DFT (PBEsol) predicts that Y2AuMg (space group Fm-3m) has a unit cell volume (Z = 4) of 381.5 Å³.

r2SCAN meta-GGA predicts that orthorhombic Sc5Ge2Te2 (space group Cmce, #64) has a unit cell volume (36 atoms) of 790.6 Å³.

r2SCAN meta-GGA gives rock-salt strontium telluride a unit cell volume of 302.4 Å³ and a number of formula units Z of 4.

r2SCAN meta-GGA predicts that tetragonal cobalt(II) selenide (space group P42/mmc, #131) has a unit cell volume (4 atoms) of 68.85 Å³.

r2SCAN+rVV10 gives tetragonal gallium tantalate (space group I41md, #109) a unit cell volume (Z = 4) of 258.5 Å³.

vdW-DF2 predicts that cubic manganese rhodium sulfide MnRh2S4 (space group Fd-3m, #227) has a unit cell volume (Z = 8) of 1083 Å³.

HISS gives monoclinic CrVNb4C2N4 (space group Cm, #8) a unit cell volume of 238.9 Å³ and a number of formula units Z of 2.

r2SCAN meta-GGA gives orthorhombic barium scandium oxide Ba5Sc6O14 (space group Cmc21, #36) a unit cell volume (100 atoms) of 1839 Å³.

MS-PBEl gives orthorhombic barium bismuth selenide BaBiSe3 (space group Imma, #74) a unit cell volume (20 atoms) of 652.8 Å³.

DFT-LDA predicts that monoclinic germanium arsenide (space group C2/m, #12) has a unit cell volume (8 atoms) of 181.0 Å³.

r2SCAN+SOC predicts that cubic Sc2RuCu intermetallic (space group Fm-3m, #225) has a unit cell volume (Z = 4) of 264.5 Å³ and a volume per atom of 16.53 Å³.

r2SCAN meta-GGA predicts that monoclinic Hg3Sn2Se2Te3 (space group C2/m, #12) has a unit cell volume of 555.2 Å³ and a number of formula units Z of 2.

r2SCAN meta-GGA gives orthorhombic vanadium monoselenide (space group Cmcm, #63) a unit cell volume of 147.7 Å³, a number of atoms in the cell of 8 and a volume per atom of 18.46 Å³.

r2SCAN+rVV10 gives monoclinic cobalt titanium sulfide Co3TiS5 (space group P21/c, #14) a unit cell volume (72 atoms) of 1049 Å³.

r2SCAN+U predicts that Ba2Fe4Cr2O11 (space group R3) has a unit cell volume (hexagonal axes) of 803.7 Å³ and a number of atoms in the cell of 57.

SevenNet-0 (machine-learned potential) gives monoclinic germanium dioxide (space group C2/m, #12) a unit cell volume of 1597 Å³ and a number of atoms in the cell of 72.

DFT-LDA predicts that rhombohedral Ta2Ni3Ir intermetallic (space group R-3m, #166) has a unit cell volume (hexagonal axes, 18 atoms) of 234.5 Å³.

r2SCAN+D3(BJ) predicts that tetragonal lithium gold chloride LiAuCl2 (space group I-42d, #122) has a unit cell volume (Z = 4) of 358.6 Å³.

RPBE gives trigonal AlBAs2 (space group P3m1, #156) a unit cell volume of 76.23 Å³ and a number of formula units Z of 1.

DFT (PBEsol) predicts that tetragonal molybdenum monoboride has a unit cell volume (Z = 8) of 162.8 Å³.

DFT (PBEsol) predicts that D022 GaMn3 (space group I4/mmm, #139) (remark: not the ground state) has a unit cell volume of 93.86 Å³ and a number of atoms in the cell of 8.

r2SCAN+U+rVV10 gives monoclinic YNMO (space group P21/c, #14) a unit cell volume (Z = 2) of 215.2 Å³ and a volume per atom of 10.76 Å³.

PET-MAD-S 1.6 (machine-learned potential) predicts that Y2ScGaN4 (space group P2/m) has a unit cell volume of 100.8 Å³, a number of atoms in the cell of 8 and a volume per atom of 12.60 Å³.

SevenNet-0 (machine-learned potential) gives orthorhombic calcium niobium bismuth oxide CaNbBi2O8 (space group Cmmm, #65) a unit cell volume of 346.1 Å³, a number of atoms in the cell of 24 and a volume per atom of 14.42 Å³.

r2SCAN meta-GGA gives rhombohedral lanthanum nickel silicide LaNi2Si (space group R-3m, #166) a unit cell volume (hexagonal axes, 12 atoms) of 208.3 Å³.

r2SCAN meta-GGA predicts that Ca2PbN (space group Cmcm) has a unit cell volume (Z = 4) of 358.4 Å³.

r2SCAN+rVV10 predicts that tetragonal barium rhodium phosphide BaRh2P2 (space group I4/mmm, #139) has a unit cell volume (10 atoms) of 195.6 Å³ and a volume per atom of 19.56 Å³.

Stillinger-Weber (force field) gives Zn5SeTe4 (space group I-4) a unit cell volume (20 atoms) of 543.3 Å³.

PET-OMat-S (machine-learned potential) gives tetragonal calcium iron oxide Ca3Fe2O6 (space group I4/mmm, #139) a unit cell volume (Z = 2) of 286.0 Å³.

r2SCAN meta-GGA predicts that tetragonal Er3Mg4 intermetallic (space group I4/mmm, #139) has a unit cell volume of 364.3 Å³ and a number of atoms in the cell of 14.

BEEF-vdW gives orthorhombic Sc6Ru4Ir intermetallic (space group Imm2, #44) a unit cell volume of 397.4 Å³ and a number of formula units Z of 2.

PET-OMat-S (machine-learned potential) predicts that defect chalcopyrite CdGa2Se4 (space group I-4) has a unit cell volume (Z = 2) of 379.7 Å³ and a volume per atom of 27.12 Å³.